SrSO4 [Cmcm]
functional: DFT-r2SCAN
unit cell volume: 349.0 Å³
number of atoms in the cell: 24

Sc3In2Al [P4/mmm]
functional: DFT-r2SCAN
unit cell volume: 127.8 Å³
number of formula units Z: 1

Ce2HfO6 [P-3m1]
functional: DFT-PBEsol
unit cell volume: 110.1 Å³
number of atoms in the cell: 9

Pt8Ag14F [P2/m]
functional: DFT-PBEsol
unit cell volume (Z = 2): 724.5 Å³

Ni12Sn3Sb2 [I4mm]
functional: DFT-r2SCAN
unit cell volume: 468.5 Å³
number of formula units Z: 2

Zr3Sn3N8 [Imm2]
functional: DFT-PBE
unit cell volume: 385.7 Å³
number of formula units Z: 2

HfTcCoSn [F-43m]
functional: DFT-r2SCAN
unit cell volume (16 atoms): 255.7 Å³

LaNbO4 [P2/c]
functional: SevenNet-0 (machine-learned potential)
unit cell volume (Z = 2): 170.1 Å³

Ti2Pd3AlCl2 [I-4m2]
functional: DFT (LDA)
unit cell volume: 277.6 Å³
number of formula units Z: 2
volume per atom: 17.35 Å³

SnWO5 [I4mm]
functional: DFT-PBE
unit cell volume: 267.7 Å³
number of atoms in the cell: 14

LaCo2Zn2 [I4/mmm]
functional: DFT-r2SCAN
unit cell volume: 166.9 Å³
number of formula units Z: 2

alpha-CdSO4 [Pmn21]
functional: DFT-r2SCAN
unit cell volume (Z = 2): 146.9 Å³

ScSiGe [Cmcm]
functional: PET-MAD-S 1.6 (machine-learned potential)
unit cell volume: 211.1 Å³
number of formula units Z: 4

Cs15NaPd8I16Cl32 [Cm]
functional: HSEsol
unit cell volume: 4694 Å³
number of formula units Z: 2

LiCa2NF2 [Immm]
functional: DFT-r2SCAN
unit cell volume: 172.3 Å³
number of atoms in the cell: 12

SiO2 [I4/mmm]
functional: MACE-MPA-0 (machine-learned potential)
unit cell volume (24 atoms): 427.5 Å³
volume per atom: 17.81 Å³